Calculated properties

Formula, Space group, System, Theory, Remark, Result, lab value
ordered Ga0.5Al0.5Te, "R3m, no. 160", -, r²SCAN, -, K_0 18 GPa, -
HfVP, "Pnma, no. 62", -, r²SCAN, -, electronic density of states N(E_F) with SO coupling 0.41 per eV per atom; cohesion energy calculated with SO coupling 5.85 eV atom⁻¹, -
MgCd3O4, P-43m, "interstitial H, in the growth that favours it most", r²SCAN with HSE06 band edges, -, energy of formation for net charge +1 with the electron chemical potential at the VBM -1.40 eV; energy of formation for net charge 0 with the electron chemical potential at the VBM 0.40 eV, -
MgIr4Zn8, "I4/mmm, no. 139", -, r²SCAN, -, bare Drude plasma energy 6.47 eV; smallest principal Drude plasma energy ħω_p 5.15 eV; lowest-energy plasmon 13.42 eV; −ε_1/ε_2 at 633 nm 0.68; opaque-surface solar absorptance α_sol 37 %; visible light transmittance of a 10 nm film 52 %, -
Fr2GdF6, "P-62m, no. 189", gadolinium-155 Mössbauer spectra, r²SCAN, -, Gd isomer shift relative to the SmPd3 source 0.63 mm/s; Gd quadrupole coupling constant -0.44 mm/s; EFG tensor eigenvalue V_zz for Gd -1.01 ×10²¹ V/m²; quadrupole asymmetry parameter for gadolinium 0.00, -
MoNi5Cu2, "I4/mmm, no. 139", -, r²SCAN, "metallic, and in good metals electrons carry most of the heat", bulk/shear modulus ratio 2.50; longitudinal acoustic velocity 5.89 km s⁻¹; transverse sound velocity 3.01 km s⁻¹; Debye sound velocity v_D 3.37 km s⁻¹; Debye characteristic temperature 448 K; minimal lattice thermal conductivity (k_min) 1.3 W m⁻¹ K⁻¹, -
Sr5Bi2O2, P4/mmm, -, r²SCAN+rVV10, -, u_rms of Sr along c at 298 K 0.113 angstrom; Sr RMS displacement ⊥ c at 298 K 0.104 angstrom; u_rms of Bi along c at 298 K 0.099 angstrom; Bi RMS displacement ⊥ c at 298 K 0.103 angstrom; u_rms of O along c at 298 K 0.092 angstrom; O RMS displacement ⊥ c at 298 K 0.101 angstrom, -
alpha-tin monosulfide, -, at 1.5 GPa, GLLB-SC, -, calculated E_g 1.30 eV, "SnS (orthorhombic, Pnma) at ambient pressure: band gap 1.1 eV (approximate)"
AgNb3O8, Ibam, "Co on Nb's site, site 8j at 0.24 0.23 0", DD-RSH-CAM, further charges may be stable, (−/0) level relative to the valence band maximum 0.21 eV; (−/0) level's depth below the conduction band minimum 3.56 eV; (2−/−) level relative to the valence band maximum 0.86 eV; (2−/−) level's depth below the conduction band minimum 2.91 eV; (3−/2−) level relative to the valence band maximum 2.25 eV; (3−/2−) level's depth below the conduction band minimum 1.51 eV, -
Ca6AlCr3Si6O24, "C2/c, no. 15", -, Boltzmann equation in r²SCAN+U, without scattering by spins, "κ_L,max/κ_L,min at 300 K from the r²SCAN+U phonon BTE 1.09; smallest principal value of the lattice thermal conductivity tensor at 300 K from the Boltzmann transport equation with r²SCAN+U 9.06 W m⁻¹ K⁻¹; κ_l,avg at T = 300 K from r²SCAN+U 9.42 W m⁻¹ K⁻¹", -
Ba4RhAsBr2, P2/m, -, GW (G₀W₀@r²SCAN), -, calculated E_g 1.56 eV, -
C22H24O4S2, "P-1, no. 2", -, r²SCAN+rVV10, -, elastic stiffness constant C45 0.5 GPa; elastic stiffness constant C46 -0.6 GPa; elastic stiffness constant C56 0.1 GPa, -
ZrPt6Cd, "P4/mmm, no. 123", -, r²SCAN, -, lightness (L*) 83; a* coordinate in CIELAB color space 0.00; color parameter b* -4; CIELAB chroma C* 4, -
HRhS2, Pmn21, -, r²SCAN+D3(BJ), -, median energy of optical transitions 2.452 eV, -
Mn12Ge5, R32, -, r²SCAN, -, formation energy per atom -0.14 eV atom⁻¹, -
Sr2Zn15Al2, R-3m, -, r²SCAN, -, small-sphere absorption in water over the 400–700 nm range 7.8 μm²/μm³; small-sphere absorption in water over the 700–1350 nm range 3.1 μm²/μm³, -